First-principles data

We ran r2SCAN on trigonal BeSiN2 (space group P3m1, No. 156) and found that its mass density is 3.22 g cm⁻³, its decomposition energy (negative if stable) is 176 meV/atom and its cohesion energy is 5.73 eV per atom. In the lab, BeSiN2 (wurtzite, P63mc) shows a density of 3.12 g/cm³ (pycnometric).
When monoclinic Na4VO4F (space group P21, No. 4) is calculated with PBE, the calculated smallest direct gap is 4.07 eV.
We ran revPBE on C (space group Fd-3m) (+1.6% biaxial strain in the (001) plane, other dimensions held) and found that its hole effective mass (harmonic mean over directions) is 0.336 m_0. In the lab, unstrained C (diamond, Fd-3m) shows a hole mass of 0.75 m_e (300 K, density-of-states).
When monoclinic Li2PtP2 (space group P21/c, No. 14) is calculated with HSE06, the calculated bandgap energy is 0.00 eV.
When rhombohedral Li2NiGe (space group R-3m, No. 166) is calculated with the RPA on formation and cohesion (on PBEsol's orbitals), the E_f (RPA) is -0.37 eV per atom.
We ran r2SCAN on monoclinic Ba3CaMoO7 (space group P2/m, No. 10) and found that its ΔHf is -2.92 eV per atom.
When hexagonal Pt2Bi3 (space group P63/mmc, No. 194) is calculated with r2SCAN+rVV10, the photon-energy span of the hyperbolic band is 0.00 eV, the chroma in the L*a*b* color space is 8, the CIE L* is 82, the a* value is 4, the yellowness (b*) is 7 and the minimum ħω_p over polarizations is 5.56 eV.
When monoclinic Pd5Cl14 (space group C2, No. 5) is calculated with r2SCAN+rVV10, the mass density is 3.88 g cm⁻³, the decomposition energy (negative if stable) is 31 meV/atom and the cohesion energy is 2.77 eV per atom.
We ran r2SCAN+rVV10 on tetragonal RbBCl4 (space group I41/a, No. 88) and found that its net magnetization is 0.00 μB per atom.
When cubic Rb2CoCl6 (space group Fm-3m, No. 225) is calculated with r2SCAN+U, the ΔHf is -1.30 eV per atom.
When C15 YAl2 is calculated with PET-OMAD-S (machine-learned potential), the Hill shear modulus is 55.85 GPa, the VRH-averaged elastic modulus E is 134.0 GPa, the c11 is 156.0 GPa, the c12 is 33.66 GPa, the c44 is 52.57 GPa and the VRH Poisson's ratio is 0.200. When it is measured, the C11 is 171 GPa.
We ran r2SCAN on tetragonal Ba3Lu2O5Se (space group P4/mmm, No. 123) and found that its donor level depth EC − ED (hydrogenic model) is 6.41 meV, its effective donor Bohr radius aD is 23.6 Å and its total (electronic + ionic) dielectric constant ε0 for screening of a point charge is 47.6.
We ran r2SCAN on antifluorite Rb2Te and found that its V/N is 52.1 Å3/atom.
We ran r2SCAN on Ge2As2Te5 (space group P-3m1) (+2.4% biaxial strain in the (0001) plane) and found that its calculated bandgap energy is 0.16 eV.
When orthorhombic ScMnCo2Ge2 (space group Pmn21, No. 31) is calculated with r2SCAN, the calculated bandgap energy is 0.00 eV.
We ran r2SCAN on hexagonal LiZrIrSn (space group P63mc, No. 186) and found that its V/N is 18.1 Å3/atom.